DFT results

Crystal, Space group, Theory, Remark, ΔE_mix vs. I-42m Li2AgPS4 and I-42m Li2AgPSe4 [meV/atom]
Li2AgPSe2S2, Fmm2, LDA, doubtful: it includes the strain energy of another functional's geometry, 5.449